First-principles data

Q: What does DFT (PBEsol) give for a (10-11)-oriented slab of AlFe<sub>3</sub>Ge (slab thickness of about 8 Å, indexed in the ordered cell, Al atoms nearest the surface replaced with Ga)?
A: The magnetic moment is 0.96 μ_B/atom.